DFT results

Calculations on rhombohedral Bi6UO12 (R-3) with r²SCAN yield a magnetic moment of 0.00 μB/formula unit.
With HSE06+D3, we obtain for Tl2BeSe2 (Ibam) a magnetic moment of 0.00 μB/formula unit.
Calculations on CoSb2O4 (P42/m) with r²SCAN+U yield a magnetic moment of 0.00 μB/formula unit.
With r²SCANh, we obtain for cubic Cu3VTe4 (copper vanadium telluride) (P-43m) a magnetic moment of 0.00 μB/formula unit.
Calculations on tetragonal FeGa2Se4 (I-4) with r²SCAN+rVV10 yield a magnetic moment of 0.00 μB/formula unit.
Calculations on Ca5Y3Se8 (R-3m) with r²SCAN+rVV10 yield a magnetic moment of 0.00 μB/formula unit.
With r²SCAN+rVV10, we obtain for monoclinic C10H10CoN12O2 (P2_1/c) a magnetic moment of 3.00 μB/formula unit.
With HSE06, we obtain for SrCaGa4O8 (Imm2) a magnetic moment of 0.00 μB/formula unit.
With vdW-DF-cx, we obtain for tetragonal CrFe2Co2Ni7 (P-4m2) (remark: another spin order may be lower) a magnetic moment of 12.32 μB/formula unit.
Calculations on Cs2Pb2S3 (C2) with r²SCAN yield a magnetic moment of 0.00 μB/formula unit.
With r²SCAN, we obtain for Na2Ca4Ni3ScO12 (C2) a magnetic moment of 1.00 μB/formula unit.
With r²SCAN, we obtain for orthorhombic HfTiN (Cmmm) a magnetic moment of 0.00 μB/formula unit.